{"formula": "rhombohedral Al3GaH12", "sg": "R-3m", "xc": "PBEsol+D3", "volume of the conventional unit cell (hexagonal axes, 48 atoms) [Å³]": 553.9}
{"formula": "InAl4AsPSb3", "sg": "P1", "xc": "HSE06", "volume of the conventional unit cell (10 atoms) [Å³]": 268.7}
{"formula": "orthorhombic CrF8Fe2NaO", "sg": "Pnma", "xc": "r2SCAN+U", "volume of the conventional unit cell [Å³]": 642.7, "number of atoms in the cell": 52}
{"formula": "monoclinic Br3Ca4ClO4", "sg": "Cm", "xc": "r2SCAN+D3(BJ)", "volume of the conventional unit cell (24 atoms) [Å³]": 503.3, "volume per atom [Å³]": 20.97}
{"formula": "hexagonal Co4InTl", "sg": "P-6m2", "xc": "LDA", "volume of the conventional unit cell (6 atoms) [Å³]": 79.68}
{"formula": "orthorhombic CO8Si3", "sg": "Cmmm", "xc": "SevenNet-0+D3(BJ) (machine-learned potential)", "volume of the conventional unit cell (24 atoms) [Å³]": 183.3, "volume per atom [Å³]": 7.638}
{"formula": "monoclinic Ba6NP2Pd", "sg": "P21/c", "xc": "r2SCAN+rVV10", "volume of the conventional unit cell (20 atoms) [Å³]": 667.2}
{"formula": "cubic BiPbPt", "sg": "F-43m", "xc": "r2SCAN+rVV10", "volume of the conventional unit cell (12 atoms) [Å³]": 307.3, "volume per atom [Å³]": 25.61}
{"formula": "Rb2Au6SiGe", "sg": "R3m", "xc": "PBE0", "volume of the conventional unit cell (hexagonal axes) [Å³]": 727.9, "number of atoms in the cell": 30, "volume per atom [Å³]": 24.26}
{"formula": "LuNiSi3", "sg": "Cmmm", "xc": "PBE", "volume of the conventional unit cell (Z = 4) [Å³]": 317.4}
{"formula": "orthorhombic HSnTh", "sg": "Cmcm", "xc": "r²SCAN", "volume of the conventional unit cell (Z = 4) [Å³]": 239.9, "volume per atom [Å³]": 19.99}
{"formula": "hexagonal GaNbNi6", "sg": "P-6m2", "xc": "SevenNet-l3i5 (machine-learned potential)", "volume of the conventional unit cell (Z = 1) [Å³]": 95.18}
{"formula": "orthorhombic CoGe2IrMg2", "sg": "Ibam", "xc": "r²SCAN", "volume of the conventional unit cell [Å³]": 391.4, "number of atoms in the cell": 24, "volume per atom [Å³]": 16.31}
{"formula": "tetragonal Cl2FGe", "sg": "I4/mmm", "xc": "HSE06", "volume of the conventional unit cell [Å³]": 390.2, "number of atoms in the cell": 16}
{"formula": "orthorhombic FeLa4Sb2Se10", "sg": "Pbcm", "xc": "HSE06", "volume of the conventional unit cell (68 atoms) [Å³]": 1735}
{"formula": "rhombohedral BrMnPZn", "sg": "R3m", "xc": "rev-vdW-DF2", "volume of the conventional unit cell (hexagonal axes) [Å³]": 245.6, "number of formula units Z": 3}